DFT results

vertical YOI/HfS2 heterostructure of monolayers by r2SCAN+rVV10 with HSE06 band edges → conduction band offset E_c(YOI) − E_c(HfS2) 2.46 eV